Computed values

KHgCoCl6 (space group C2)
functional: r2SCAN+U+rVV10 shifted to the HSE06 gap
refractive index n for 589 nm light polarised at 27° to the c axis: 1.76
refractive index for 589 nm light polarised parallel to the b-axis: 1.92
refractive index at 589 nm for light polarized at 44° to a: 2.03